Calculated properties

ordered PdPtSe0.5S1.5 (space group #115) | r2SCAN | real part ε1 of the complex permittivity for 633 nm light 14 | optical dielectric constant (imaginary part, 633 nm) 15
Ca3Au3Zn (space group #12) | r2SCAN | resistivity–mean free path product along the worst axis 27.9 ×10⁻¹⁶ Ω m²